crystal & symmetry & theory & remark & result \\
\hline
Ba2UP2O10 & C2/m & r²SCAN+D3(BJ)-ATM & - & cell volume (Z = 2) 464.0 Å³; volume per atom 15.47 Å³ \\
Sc$_2$NbB$_6$ & No. 191 & r2SCAN meta-GGA & - & cell volume 86.81 Å³; number of formula units Z 1 \\
HfTiGe2 & Amm2 & DFT (PBEsol) & - & cell volume 135.3 Å³; number of formula units Z 2; volume per atom 16.91 Å³ \\
RbHgS & No. 15 & r²SCAN+rVV10 & - & cell volume 837.8 Å³; number of formula units Z 8; volume per atom 34.91 Å³ \\
Mg$_4$Cu$_2$Ga$_3$ & No. 12 & r2SCAN meta-GGA & - & cell volume 313.2 Å³; number of atoms in the cell 18; volume per atom 17.40 Å³ \\
SnGe$_2$Se$_6$ & No. 15 & HSE06 hybrid DFT & - & cell volume (36 atoms) 1069 Å³; volume per atom 29.68 Å³ \\
tetragonal Ba2YCu3O6 & P4/mmm & r2SCAN meta-GGA & - & cell volume 168.1 Å³; number of atoms in the cell 12 \\
Be3CdZn2S6 & P3m1 & DFT (PBEsol) & - & cell volume (12 atoms) 209.1 Å³ \\
Ba$_7$H$_{12}$F$_2$ & No. 174 & r2SCAN meta-GGA & - & cell volume 382.4 Å³; number of atoms in the cell 21 \\
yttrium selenate & No. 60 & HSE06 hybrid DFT & - & cell volume 1245 Å³; number of atoms in the cell 68 \\
Sn$_3$Zr$_3$N$_8$ & No. 44 & MACE-MPA-0 (machine-learned potential) & - & cell volume 385.6 Å³; number of formula units Z 2 \\
Y2CdZrO6 & P21/c & MACE-MPA-0 (machine-learned potential) & - & cell volume 284.6 Å³; number of formula units Z 2; volume per atom 14.23 Å³ \\
Y$_4$N$_2$Te$_2$S & No. 12 & r2SCAN meta-GGA & - & cell volume (18 atoms) 437.0 Å³; volume per atom 24.28 Å³ \\
ZrTi$_2$Si$_6$ & No. 21 & DFT (PBEsol) & - & cell volume (18 atoms) 264.4 Å³; volume per atom 14.69 Å³ \\
ZrTiC & No. 160 & rev-vdW-DF2 & - & cell volume (hexagonal axes) 134.4 Å³; number of atoms in the cell 9 \\
Ag2HfGeO5 & P212121 & r2SCAN meta-GGA & - & cell volume (36 atoms) 476.6 Å³ \\
ordered Sc$_{0.625}$In$_{0.375}$N & No. 71 & HSE06 hybrid DFT & - & cell volume (32 atoms) 376.8 Å³; volume per atom 11.77 Å³ \\
Na2F & P-3m1 & DFT (PBE) & doubtful: the cell isn't fully relaxed & cell volume (3 atoms) 61.29 Å³ \\
GaS & R-3m & DFT-LDA & - & cell volume (hexagonal axes, 12 atoms) 247.6 Å³ \\
strontium digallide & No. 191 & PW91 & - & cell volume 79.30 Å³; number of atoms in the cell 3; volume per atom 26.43 Å³ \\
Ga$_4$TiO$_8$ & No. 12 & r2SCAN meta-GGA & - & cell volume 292.3 Å³; number of formula units Z 2 \\
LaMg$_2$Cu$_2$ & No. 139 & HSE06 hybrid DFT & - & cell volume (10 atoms) 216.7 Å³ \\
Ti$_5$NbRu$_6$ & No. 71 & r²SCAN+SOC & - & cell volume 351.6 Å³; number of formula units Z 2 \\
Cd$_4$Sb$_2$O & No. 139 & MACE-MPA-0 (machine-learned potential) & - & cell volume 321.3 Å³; number of atoms in the cell 14 \\